Simulation summary

[r2SCAN] LaNiAg (Cmcm): shear modulus μ = 22.8 GPa, Young modulus = 61.5 GPa, Poisson ratio (ν) = 0.35, crystallographic density Dx = 7.96 g/cm^3, bulk modulus under hydrostatic loading = 67.4 GPa, universal anisotropy = 0.29
[r2SCAN+rVV10] NbSe2Br2 (C2/m, monoclinic): shear modulus μ = 16.0 GPa, Young modulus = 40.2 GPa, Poisson ratio (ν) = 0.26, crystallographic density Dx = 5.30 g/cm^3, bulk modulus under hydrostatic loading = 22.0 GPa, universal anisotropy = 4.3
[r2SCAN] HfZr6Rh2 (C2/m, monoclinic): shear modulus μ = 42.1 GPa, Young modulus = 113 GPa, Poisson ratio (ν) = 0.34, crystallographic density Dx = 8.45 g/cm^3, bulk modulus under hydrostatic loading = 117 GPa, universal anisotropy = 0.31
[r2SCAN] MnFe14Al (Cmmm, orthorhombic): shear modulus μ = 62 GPa
[r2SCAN] Sc6SbAs3S2 (C2/m, monoclinic): shear modulus μ = 59.6 GPa, Young modulus = 146 GPa, Poisson ratio (ν) = 0.23, crystallographic density Dx = 4.61 g/cm^3, bulk modulus under hydrostatic loading = 88.7 GPa, universal anisotropy = 0.39
[r2SCAN] Y2Ni2Sn (Immm): shear modulus μ = 34 GPa, Young modulus = 91 GPa
[r2SCAN+rVV10] Bi4GeSe7 (P-3m1): shear modulus μ = 22.5 GPa, Young modulus = 56.0 GPa, Poisson ratio (ν) = 0.24, crystallographic density Dx = 7.25 g/cm^3, bulk modulus under hydrostatic loading = 33.3 GPa, universal anisotropy = 1.4
[r2SCAN] Al2Ge2O7 (C2/m): shear modulus μ = 74.8 GPa, Young modulus = 198 GPa, Poisson ratio (ν) = 0.32, crystallographic density Dx = 4.40 g/cm^3, bulk modulus under hydrostatic loading = 184 GPa, universal anisotropy = 0.85
[r2SCAN+U] YCrTeO6 (P-31c, trigonal): shear modulus μ = 80 GPa, Young modulus = 205 GPa
[r2SCAN] Ti3FeIr2 (P4/mmm): shear modulus μ = 93.6 GPa, Young modulus = 244 GPa, Poisson ratio (ν) = 0.30, crystallographic density Dx = 11.3 g/cm^3, bulk modulus under hydrostatic loading = 205 GPa, universal anisotropy = 0.07
[r2SCAN] Ca3LaMg4 (P4/mmm, tetragonal): shear modulus μ = 15.2 GPa, Young modulus = 38.6 GPa, Poisson ratio (ν) = 0.27, crystallographic density Dx = 2.35 g/cm^3, bulk modulus under hydrostatic loading = 28.1 GPa, universal anisotropy = 3.6
[r2SCAN] zinc aluminate spinel: shear modulus μ = 110 GPa, Young modulus = 281 GPa, Poisson ratio (ν) = 0.28, crystallographic density Dx = 4.62 g/cm^3, bulk modulus under hydrostatic loading = 213 GPa, universal anisotropy = 0.73 [measured: shear modulus 95.1 GPa (gahnite, Voigt-Reuss-Hill average, Brillouin scattering), Young's modulus 242 GPa (spinel, ceramic, fully dense), density 4.55 g/cm³ (gahnite), bulk modulus 207 GPa (spinel, 298 K, isothermal, second-order Birch-Murnaghan fit, high-pressure X-ray diffraction)]
[r2SCAN] BaGd2ZnO5 (Pnma, orthorhombic): shear modulus μ = 61.5 GPa, Young modulus = 160 GPa, Poisson ratio (ν) = 0.30, crystallographic density Dx = 7.71 g/cm^3, bulk modulus under hydrostatic loading = 133 GPa, universal anisotropy = 0.70
[r2SCAN] ZnInF5 (C2/c): shear modulus μ = 34.5 GPa, Young modulus = 92.8 GPa, Poisson ratio (ν) = 0.35, crystallographic density Dx = 4.84 g/cm^3, bulk modulus under hydrostatic loading = 99.3 GPa, universal anisotropy = 2.7
[r2SCAN] Mg2Pt3Ge (P63/mmc, hexagonal): shear modulus μ = 56.8 GPa, Young modulus = 152 GPa, Poisson ratio (ν) = 0.34, crystallographic density Dx = 11.8 g/cm^3, bulk modulus under hydrostatic loading = 158 GPa, universal anisotropy = 2.6
[r2SCAN+U+rVV10] nickel formate dihydrate (C2H6NiO6) (P21/c, monoclinic): shear modulus μ = 15.6 GPa, Young modulus = 41.0 GPa, Poisson ratio (ν) = 0.31, crystallographic density Dx = 2.29 g/cm^3, bulk modulus under hydrostatic loading = 35.4 GPa, universal anisotropy = 0.72
[r2SCAN] Th3Si4 (Immm, orthorhombic): shear modulus μ = 52 GPa, Young modulus = 133 GPa
[PBEsol] Ti4Fe3Zn5 (P-6m2): shear modulus μ = 65 GPa, Young modulus = 168 GPa
[r2SCAN+rVV10] Cd2Sn2Sb3As (C2, monoclinic): shear modulus μ = 21 GPa, Young modulus = 55 GPa
[r2SCAN] LaTiNbIr2 (I-4m2, tetragonal): shear modulus μ = 46.7 GPa, Young modulus = 127 GPa, Poisson ratio (ν) = 0.36, crystallographic density Dx = 10.7 g/cm^3, bulk modulus under hydrostatic loading = 151 GPa, universal anisotropy = 0.41
[r2SCAN] LaScS3 (Pnma, orthorhombic): shear modulus μ = 38.2 GPa, Young modulus = 98.7 GPa, Poisson ratio (ν) = 0.29, crystallographic density Dx = 4.07 g/cm^3, bulk modulus under hydrostatic loading = 78.2 GPa, universal anisotropy = 0.28
[r2SCAN] LiScS2 (R-3m, rhombohedral): shear modulus μ = 39 GPa, Young modulus = 97 GPa
[r2SCAN] Sc2BiTe (R-3m, rhombohedral): shear modulus μ = 37 GPa, Young modulus = 94 GPa
[r2SCAN] Rh6In3Sn2B2 (P-62m): shear modulus μ = 72.2 GPa, Young modulus = 188 GPa, Poisson ratio (ν) = 0.30, crystallographic density Dx = 9.66 g/cm^3, bulk modulus under hydrostatic loading = 159 GPa, universal anisotropy = 0.22
[r2SCAN] Zr3IrN (Cmcm, orthorhombic): shear modulus μ = 81 GPa, Young modulus = 212 GPa
[r2SCAN] Sc12ZnIn3 (P4/mmm, tetragonal): shear modulus μ = 40.7 GPa, Young modulus = 101 GPa, Poisson ratio (ν) = 0.24, crystallographic density Dx = 4.34 g/cm^3, bulk modulus under hydrostatic loading = 64.0 GPa, universal anisotropy = 0.17
[r2SCAN+U] ordered inverse spinel Mg2MnO4: shear modulus μ = 79.9 GPa, Young modulus = 207 GPa, Poisson ratio (ν) = 0.29, crystallographic density Dx = 3.88 g/cm^3, bulk modulus under hydrostatic loading = 166 GPa, universal anisotropy = 0.69 [measured: Mg2MnO4 (Fd-3m): density 3630 kg/m³]
[r2SCAN+rVV10] C20H8F12N2O8Ru2 (P-1, triclinic): shear modulus μ = 5.9 GPa, Young modulus = 15.6 GPa, Poisson ratio (ν) = 0.31, crystallographic density Dx = 2.31 g/cm^3, bulk modulus under hydrostatic loading = 12.8 GPa, universal anisotropy = 5.1
[r2SCAN] CsCa(N3)3·H2O (P-1): shear modulus μ = 9.0 GPa, Young modulus = 23.0 GPa, Poisson ratio (ν) = 0.28, crystallographic density Dx = 2.49 g/cm^3, bulk modulus under hydrostatic loading = 16.1 GPa, universal anisotropy = 1.9
[r2SCAN] Co2CuGe2 (Pmma): shear modulus μ = 91 GPa, Young modulus = 234 GPa
[r2SCAN] Ti3NbC2As2 (P3m1, trigonal): shear modulus μ = 98.9 GPa, Young modulus = 253 GPa, Poisson ratio (ν) = 0.28, crystallographic density Dx = 6.30 g/cm^3, bulk modulus under hydrostatic loading = 188 GPa, universal anisotropy = 1.1
[r2SCAN] Ba4RhTi3O12 (P3m1, trigonal): shear modulus μ = 73.2 GPa, Young modulus = 186 GPa, Poisson ratio (ν) = 0.27, crystallographic density Dx = 6.18 g/cm^3, bulk modulus under hydrostatic loading = 133 GPa, universal anisotropy = 0.19